## Ba(N3)Cl (P21/m)
r2SCAN meta-GGA results
VB1–VB2 splitting: 0.00 eV

## C20H18OS (P21)
r2SCAN+rVV10 results
VB1–VB2 splitting: 0.00 eV

## C15H13N3O2S (P-1)
r2SCAN+rVV10 results
VB1–VB2 splitting: 0.21 eV

## CsMgGaBr4 (P2_1/m)
r2SCAN+rVV10 results
VB1–VB2 splitting: 0.02 eV

## Sr5Nb4O15 (P-3c1)
r2SCAN meta-GGA results
VB1–VB2 splitting: 0.00 eV

## Ba2Mg2As3 (C2/m)
r2SCAN+rVV10 results
VB1–VB2 splitting: 0.43 eV

## KNaThF6 (P-3)
r2SCAN meta-GGA results
VB1–VB2 splitting: 0.00 eV

## ZnBeTe2 (Cm)
r2SCAN+rVV10 results
VB1–VB2 splitting: 0.02 eV

## RbTaSiS5 (P-1)
r2SCAN+rVV10 results
VB1–VB2 splitting: 0.05 eV

## Rb2PbF4 (Pbam)
r2SCAN meta-GGA results
VB1–VB2 splitting: 0.00 eV

## Na3Tl3CaCl8 (R-3m)
r2SCAN+rVV10 results
VB1–VB2 splitting: 0.27 eV

## TlSmSnBr6 (P312)
r2SCAN+rVV10 results
VB1–VB2 splitting: 0.92 eV

## KNaSe5 (Cm)
r2SCAN+rVV10 results
VB1–VB2 splitting: 1.01 eV

## La2MoO6 (I41/acd)
r2SCAN meta-GGA results
VB1–VB2 splitting: 0.00 eV

## C12H13CdCl2N5 (P-1)
r2SCAN+rVV10 results
VB1–VB2 splitting: 0.00 eV

## C7H7ClO4 (P-1)
r2SCAN+rVV10 results
VB1–VB2 splitting: 0.00 eV